Formula, System, Functional, E_seg (from bulk Si) [eV], E_seg (from bulk Ge) [eV], Partitioning energy (bulk Ge minus bulk Si) [eV], Band offset shift (Ge − Si) [eV]
Sn substituting for Ge or Si at the Ge/Si(001) heterointerface, 1.69 × 10¹⁴ atoms per square centimeter, r²SCAN, -0.06, -0.01, -0.05, -0.01